Calculated properties

r²SCAN run on BaCu2S3 (Immm) finished: CIE L* = 65, a* value = -5, CIE 1976 b* coordinate = 32, C*ab = 32
r²SCAN run on rhombohedral Hf2MoAl3 (#166) finished: CIE L* = 76, a* value = 4, CIE 1976 b* coordinate = 1, C*ab = 4
r²SCAN run on La2In3Sn (Pmm2) finished: CIE L* = 74, a* value = 3, CIE 1976 b* coordinate = -1, C*ab = 3
r²SCAN run on orthorhombic Rh2GeSb (#31) finished: CIE L* = 78, a* value = -1, CIE 1976 b* coordinate = 4, C*ab = 4
r²SCAN run on tetragonal La2CdIn5 (#139) finished: CIE L* = 89, a* value = -1, CIE 1976 b* coordinate = 5, C*ab = 5
r²SCAN run on tetragonal MgHfPt6 (#123) finished: CIE L* = 80, a* value = 0.00, CIE 1976 b* coordinate = -6, C*ab = 6
r²SCAN run on Zr6RhPt (R-3) finished: CIE L* = 86, a* value = -4, CIE 1976 b* coordinate = 4, C*ab = 6
r²SCAN run on monoclinic Ag2ScSn3Se6 (#12) finished: CIE L* = 71, a* value = 0.00, CIE 1976 b* coordinate = -3, C*ab = 4
r²SCAN run on monoclinic Sc7C5 (#12) finished: CIE L* = 70, a* value = 0.00, CIE 1976 b* coordinate = 0.00, C*ab = 0.00
r²SCAN run on tetragonal Ba2AuGa3Ge4 (#115) finished: CIE L* = 80, a* value = -1, CIE 1976 b* coordinate = 1, C*ab = 1
r²SCAN run on Ti2Pd8Sb (C2/m) finished: CIE L* = 80, a* value = 0.00, CIE 1976 b* coordinate = -1, C*ab = 1
r²SCAN run on Ca2AuGe3 (Fmmm) finished: CIE L* = 73, a* value = -4, CIE 1976 b* coordinate = -2, C*ab = 5
r²SCAN run on hexagonal LaCo3Ge2 (#194) finished: CIE L* = 75, a* value = 3, CIE 1976 b* coordinate = 3, C*ab = 4
r²SCAN run on cubic LaScAgIn (#216) finished: CIE L* = 71, a* value = 3, CIE 1976 b* coordinate = -9, C*ab = 10
r²SCAN run on orthorhombic DyRhGe (#62) finished: CIE L* = 73, a* value = -2, CIE 1976 b* coordinate = 3, C*ab = 3
r²SCAN run on rhombohedral La2YIr9 (#166) finished: CIE L* = 82, a* value = 2, CIE 1976 b* coordinate = 1, C*ab = 2